DFT-r2SCAN run on Al2As2O7Sr [#155] finished: energy above hull = 1 meV/atom, cohesive energy = 5.41 eV/atom, density = 3.63 g/cm³
r²SCAN with the coupling to phonons run on CuIn3Ru2Zr3 [#189] finished: Sommerfeld coefficient γ in r2SCAN = 16.72 mJ/(mol K²)